DFT results

r2SCAN predicts that YZr5Zn6 (Immm) has an energy above hull of 32 meV/atom, a cohesive energy of 3.75 eV/atom, a states at Fermi level of 0.54 per eV per atom, an unenhanced Sommerfeld coefficient of 15.2 mJ/(mol K²) and a density of 6.85 g/cm³.

PBEsol predicts that Sr2TiAlO6 (Fm-3m) has a lowest optical phonon at the zone centre (negative if imaginary) of 144.4 cm⁻¹, a mean linear thermal expansion coefficient at 300 K of 9.509 10⁻⁶/K, a mean Grüneisen parameter at 300 K of 1.676, a heat capacity at constant pressure at 300 K of 204.7 J/(mol K) and an entropy at 298.15 K of 201.8 J/(mol K).

PET-OMAD-S (machine-learned potential) gives ordered Ga0.5Al0.5Sb (R3m) an entropy at 298.15 K of 71.52 J/(mol K).

PBEsol+DMFT predicts that TiAlB4 (P6/mmm) (2 + 2 superlattice) has an electronic heat capacity coefficient γ of 2.946 mJ/(mol K²).

PBEsol+DMFT gives ScNi4Au (F-43m) an electronic heat capacity coefficient γ of 25.626 mJ/(mol K²).

PBEsol+DMFT predicts that corundum-type vanadium sesquioxide (V2O3) has an electronic heat capacity coefficient γ of 79.30 mJ/(mol K²).

r²SCAN+U gives AlMoO3 (P21/m) a vibrational entropy (50 K) of 3.0 J/(mol K), a vibrational entropy (100 K) of 14.0 J/(mol K), a vibrational entropy (200 K) of 44.5 J/(mol K), a vibrational entropy (298 K) of 75.0 J/(mol K), a vibrational entropy (600 K) of 146.0 J/(mol K) and a vibrational entropy (1000 K) of 206.0 J/(mol K).

r2SCAN predicts that FeRuRh6 (P4/mmm) has an energy above hull of 20 meV/atom, a cohesive energy of 5.50 eV/atom, a states at Fermi level of 0.98 per eV per atom, an unenhanced Sommerfeld coefficient of 18.40 mJ/(mol K²) and a density of 11.85 g/cm³.

r2SCAN gives CaCoNiP2 (I-4m2) an energy above hull of 8 meV/atom, a cohesive energy of 4.53 eV/atom, a states at Fermi level of 0.27 per eV per atom, an unenhanced Sommerfeld coefficient of 3.15 mJ/(mol K²) and a density of 5.19 g/cm³.

r2SCAN gives Fe3Zn (Pm-3m) an energy above hull of 25 meV/atom, a cohesive energy of 3.85 eV/atom, a states at Fermi level of 0.67 per eV per atom, an unenhanced Sommerfeld coefficient of 6.32 mJ/(mol K²) and a density of 8.00 g/cm³.

r2SCAN gives Ba2Au6AlGe (Immm) an energy above hull of 91 meV/atom, a cohesive energy of 3.76 eV/atom, a states at Fermi level of 0.30 per eV per atom, an unenhanced Sommerfeld coefficient of 7.2 mJ/(mol K²), a density of 10.27 g/cm³ and a formation energy with spin-orbit coupling of -0.544 eV/atom.

r2SCAN gives La5Ag2Zn (I4/mcm) an energy above hull of 36 meV/atom, a cohesive energy of 3.55 eV/atom, a states at Fermi level of 1.18 per eV per atom, an unenhanced Sommerfeld coefficient of 22.16 mJ/(mol K²) and a density of 6.88 g/cm³.